Q: What does GGA-PBEsol give for indium(II) selenide (space group Pnma, orthorhombic)?
A: The unit-cell volume is 204.1 Å³ and the number of atoms in the cell is 8.

Q: What does PET-OMat-S (machine-learned potential) give for zinc-blende gallium monophosphide (space group F-43m, cubic)?
A: The unit cell volume is 166.9 Å³ and the number of atoms in the cell is 8.

Task: estimate the r²SCAN+rVV10 result for C8H6F3IO6S (space group P-1).
Answer: unit cell volume 591.0 Å³, number of formula units Z 2 and volume per atom 11.82 Å³

Q: What does GGA-PBEsol give for CaAuZn2Ga (space group I4mm, tetragonal)?
A: The unit cell volume is 189.7 Å³ and the number of atoms in the cell is 10.

Task: estimate the PET-OMat-S (machine-learned potential) result for AgNiCu2 (space group Pmm2, orthorhombic).
Answer: volume of the conventional unit cell (Z = 1) 51.95 Å³

Q: What does r²SCAN+rVV10 give for TaSeCl3 (space group Cmce)?
A: The cell volume V (Z = 8) is 1029 Å³.

Q: What does PET-OMat-S+D3(BJ) (machine-learned potential) give for MgP (space group I4/mmm)?
A: The cell volume V is 189.4 Å³ and the number of atoms in the cell is 8.

Q: What does HSE12s give for molybdenum diphosphide (space group Cmc21, orthorhombic)?
A: The conventional cell volume (12 atoms) is 171.8 Å³.

Task: estimate the mBEEF result for Na2SnGeCl6 (space group R3, rhombohedral).
Answer: volume of the conventional unit cell (hexagonal axes) 927.4 Å³ and number of formula units Z 3

Task: estimate the MACE-MPA-0 (machine-learned potential) result for Ti2TaNbC4 (space group P4/mmm, tetragonal).
Answer: volume of the conventional unit cell 85.93 Å³ and number of formula units Z 1

Q: What does GFN1-xTB (tight binding) give for SiSn (space group R-3m)?
A: The volume of the conventional unit cell (hexagonal axes) is 317.5 Å³ and the number of atoms in the cell is 12.

Q: What does r²SCAN+rVV10 give for Zr2Te5 (space group P63/mmc, hexagonal)?
A: The cell volume is 458.5 Å³, the number of formula units Z is 2 and the volume per atom is 32.75 Å³.

Q: What does r²SCAN give for BaTiGe3O9 (space group P-6c2)?
A: The unit cell volume is 412.7 Å³, the number of atoms in the cell is 28 and the volume per atom is 14.74 Å³.

Q: What does r²SCAN+rVV10 give for Tl2PbSe2 (space group R-3m, rhombohedral)?
A: The cell volume (hexagonal axes) is 456.9 Å³, the number of atoms in the cell is 15 and the volume per atom is 30.46 Å³.

Q: What does r²SCAN give for Sm(OH)S·H2O (space group Cm, monoclinic)?
A: The unit cell volume is 177.9 Å³ and the number of formula units Z is 2.

Q: What does r²SCAN give for LiAgPbSnS2Se2 (space group P1)?
A: The volume of the conventional unit cell is 202.3 Å³ and the number of atoms in the cell is 8.